{"formula": "PdBiCl6", "sg": "C2/m", "xc": "r2SCAN+rVV10 shifted to the HSE06 gap", "onset of direct absorption at 10 per μm [eV]": 1.39, "efficiency of an ideal solar cell 0.5 μm thick by direct absorption [%]": 27.2}
{"formula": "pyrochlore Sn2Nd2O7", "xc": "r2SCAN shifted to the HSE06 gap", "onset of direct absorption at 10 per μm [eV]": 5.74, "direct absorption at 589 nm [per μm]": 0.00, "efficiency of an ideal solar cell 0.5 μm thick by direct absorption [%]": 0.0}
{"formula": "FeTlFr2F6", "sg": "Fm-3m", "xc": "r2SCAN+U shifted to the HSE06 gap", "onset of direct absorption at 10 per μm [eV]": 5.08, "direct absorption at 589 nm [per μm]": 0.00, "efficiency of an ideal solar cell 0.5 μm thick by direct absorption [%]": 0.0}
{"formula": "Al3Na4Si3O12I", "sg": "P-43n", "xc": "r2SCAN shifted to the HSE06 gap", "onset of direct absorption at 10 per μm [eV]": 6.76, "direct absorption at 589 nm [per μm]": 0.00, "efficiency of an ideal solar cell 0.5 μm thick by direct absorption [%]": 0.0}
{"formula": "AlKRb2Cl6", "sg": "Fm-3m", "xc": "r2SCAN+rVV10 shifted to the HSE06 gap", "onset of direct absorption at 10 per μm [eV]": 7.34, "direct absorption at 589 nm [per μm]": 0.00, "efficiency of an ideal solar cell 0.5 μm thick by direct absorption [%]": 0.0}
{"formula": "CaLaCr2O6", "sg": "Pmn21", "xc": "r2SCAN+U shifted to the HSE06 gap", "onset of direct absorption at 10 per μm [eV]": 1.69, "efficiency of an ideal solar cell 0.5 μm thick by direct absorption [%]": 27.2}
{"formula": "Ni3Nd4O8", "sg": "I4/mmm", "xc": "r2SCAN+U shifted to the HSE06 gap", "onset of direct absorption at 10 per μm [eV]": 1.84, "efficiency of an ideal solar cell 0.5 μm thick by direct absorption [%]": 20.1}
{"formula": "UAcRa2O6", "sg": "Fm-3m", "xc": "r2SCAN+U shifted to the HSE06 gap", "onset of direct absorption at 10 per μm [eV]": 5.47, "direct absorption at 589 nm [per μm]": 0.00, "efficiency of an ideal solar cell 0.5 μm thick by direct absorption [%]": 0.1}
{"formula": "VMgRb2F6", "sg": "Fm-3m", "xc": "r2SCAN+U shifted to the HSE06 gap", "onset of direct absorption at 10 per μm [eV]": 9.59, "direct absorption at 589 nm [per μm]": 0.00, "efficiency of an ideal solar cell 0.5 μm thick by direct absorption [%]": 0.0}
{"formula": "RuBaO3", "sg": "P3m1", "xc": "r2SCAN shifted to the HSE06 gap", "onset of direct absorption at 10 per μm [eV]": 1.75, "efficiency of an ideal solar cell 0.5 μm thick by direct absorption [%]": 22.3}
{"formula": "Mn3CaRb4F12", "sg": "Im-3m", "xc": "r2SCAN+U shifted to the HSE06 gap", "onset of direct absorption at 10 per μm [eV]": 7.71, "direct absorption at 589 nm [per μm]": 0.00, "efficiency of an ideal solar cell 0.5 μm thick by direct absorption [%]": 0.0}
{"formula": "NpScBa2O6", "sg": "Fm-3m", "xc": "r2SCAN shifted to the HSE06 gap", "onset of direct absorption at 10 per μm [eV]": 3.55, "direct absorption at 589 nm [per μm]": 0.00, "efficiency of an ideal solar cell 0.5 μm thick by direct absorption [%]": 1.4}
{"formula": "TiHfSr2O6", "sg": "Fm-3m", "xc": "r2SCAN shifted to the HSE06 gap", "onset of direct absorption at 10 per μm [eV]": 4.75, "direct absorption at 589 nm [per μm]": 0.00, "efficiency of an ideal solar cell 0.5 μm thick by direct absorption [%]": 0.0}
{"formula": "Np3BaK4O12", "sg": "Im-3m", "xc": "r2SCAN shifted to the HSE06 gap", "onset of direct absorption at 10 per μm [eV]": 4.36, "direct absorption at 589 nm [per μm]": 0.00, "efficiency of an ideal solar cell 0.5 μm thick by direct absorption [%]": 0.0}
{"formula": "K6RaBr8", "sg": "Fm-3m", "xc": "r2SCAN+rVV10 shifted to the HSE06 gap", "onset of direct absorption at 10 per μm [eV]": 6.38, "direct absorption at 589 nm [per μm]": 0.00, "efficiency of an ideal solar cell 0.5 μm thick by direct absorption [%]": 0.0}
{"formula": "LuRbFr2F6", "sg": "Fm-3m", "xc": "r2SCAN shifted to the HSE06 gap", "onset of direct absorption at 10 per μm [eV]": 10.01, "direct absorption at 589 nm [per μm]": 0.00, "efficiency of an ideal solar cell 0.5 μm thick by direct absorption [%]": 0.0}